Co4Pt5In (P4/mmm); PBEsol+DMFT; largest local d moment surviving at long times in the paramagnet: 1.476 μB; largest unscreened (instantaneous) d-shell local moment: 1.859 μB; ratio of the quasiparticle effective mass to the band mass: 3.442
TiNbCo5Pt (Pmm2); PBEsol+DMFT; largest local d moment surviving at long times in the paramagnet: 0.324 μB; largest unscreened (instantaneous) d-shell local moment: 1.726 μB; ratio of the quasiparticle effective mass to the band mass: 1.539
RuCo4NiIn2 (R-3m); PBEsol+DMFT; largest local d moment surviving at long times in the paramagnet: 1.010 μB; largest unscreened (instantaneous) d-shell local moment: 1.656 μB; ratio of the quasiparticle effective mass to the band mass: 2.919
CoNi2Ag3Al6 (Pm); PBEsol+DMFT; largest local d moment surviving at long times in the paramagnet: 0.275 μB; largest unscreened (instantaneous) d-shell local moment: 1.339 μB; ratio of the quasiparticle effective mass to the band mass: 1.275
La3Ni2S6 (I4/mmm), -2.4% biaxial strain in the (001) plane; PBEsol+DMFT; largest local d moment surviving at long times in the paramagnet: 0.330 μB; largest unscreened (instantaneous) d-shell local moment: 1.023 μB; ratio of the quasiparticle effective mass to the band mass: 1.563
Co2Pt2NiAl (C2/m), +1.5% [001] uniaxial strain; PBEsol+DMFT; largest local d moment surviving at long times in the paramagnet: 1.027 μB; largest unscreened (instantaneous) d-shell local moment: 1.666 μB; ratio of the quasiparticle effective mass to the band mass: 2.399
NbW2MoS8 (Pmm2), +1.2% shear strain between [001] and [100]; PBEsol+DMFT; largest local d moment surviving at long times in the paramagnet: 0.122 μB; largest unscreened (instantaneous) d-shell local moment: 1.738 μB; ratio of the quasiparticle effective mass to the band mass: 1.086
AuNiP (P4/nmm); PBEsol+DMFT; largest local d moment surviving at long times in the paramagnet: 0.065 μB; largest unscreened (instantaneous) d-shell local moment: 0.996 μB; ratio of the quasiparticle effective mass to the band mass: 1.153
NiFe (C2/m); PBEsol+DMFT; largest local d moment surviving at long times in the paramagnet: 2.081 μB; largest unscreened (instantaneous) d-shell local moment: 2.501 μB
CsKPdCl4 (Pmmm), -3% biaxial strain in the (001) plane; PBEsol+DMFT; largest local d moment surviving at long times in the paramagnet: 0.007 μB; largest unscreened (instantaneous) d-shell local moment: 0.806 μB
A15 V3Ir (Pm-3n); PBEsol+DMFT; largest local d moment surviving at long times in the paramagnet: 0.145 μB; largest unscreened (instantaneous) d-shell local moment: 1.853 μB; ratio of the quasiparticle effective mass to the band mass: 1.233
NbWCo10 (P312), 3 GPa; PBEsol+DMFT; largest local d moment surviving at long times in the paramagnet: 0.472 μB; largest unscreened (instantaneous) d-shell local moment: 1.733 μB; ratio of the quasiparticle effective mass to the band mass: 1.675